Simulation summary

[HSE06] HZnOF (Pnma), +4.5% shear strain between [100] and [010]: lowest Γ-point phonon frequency excluding acoustic modes (imaginary reported as negative) = 63.95 cm^-1